Calculated properties

With optB88-vdW, we obtain for orthorhombic AuGaSTe in I2_12_12_1 a cell volume V (16 atoms) of 418.3 Å³ and a volume per atom of 26.14 Å³. Calculations on triclinic LiBe(SO4)F in P-1 with hybrid DFT (HSE06) yield a cell volume V of 192.3 Å³, a number of atoms in the cell of 16 and a volume per atom of 12.02 Å³. With DFT (PBEsol), we obtain for LiNbO2 in P63/mmc a cell volume V (8 atoms) of 75.26 Å³. With DFT (PBEsol), we obtain for rhombohedral Sn4S6TeSe in R3m a cell volume V (hexagonal axes) of 890.6 Å³ and a number of atoms in the cell of 36.